DFT results

| Formula | Symmetry | System | Theory | Frequency at 50% cumulative lattice thermal conductivity [cm⁻¹] | Frequency at 90% cumulative lattice thermal conductivity [cm⁻¹] |
|---|---|---|---|---|---|
| sodium cadmium phosphate | Pnma | at T = 600 K | DFT-r2SCAN | 54 | 203 |
| AgMgZn₂Se₄ | I-42m | at T = 300 K | r2SCAN+rVV10 | 30 | 93 |
| Dy₃CuSnSe₇ | P6₃ | at T = 300 K | DFT-r2SCAN | 28 | 90 |
| SrGeF | R-3m | at T = 300 K | DFT-r2SCAN | 65 | 127 |
| CaMg₁₄CoO₁₆ | P4/mmm | at T = 300 K | r2SCAN+U | 89 | 254 |
| Cu₂MnGeTe₂S₂ | C2 | at T = 300 K | DFT-r2SCAN | 32 | 57 |
| Li₂BeSiTe₄ | I-4 | at T = 600 K | r2SCAN+rVV10 | 33 | 86 |
| VCoAs | Pnma | at 600 K | DFT-r2SCAN | 100 | 208 |